Calculations on La7Co2Zn2 (Cmmm) with DFT (r2SCAN) yield an electronic density of states at the Fermi level N(EF) of 1.14 per eV per atom.